PET-MAD-S 1.6+D3(BJ) (machine-learned potential) run on ScSb3Se2Te4 (Pm) finished: conventional cell volume (Z = 1) = 304.0 Å³
DFT-LDA run on Pd (palladium) finished: conventional cell volume (4 atoms) = 56.94 Å³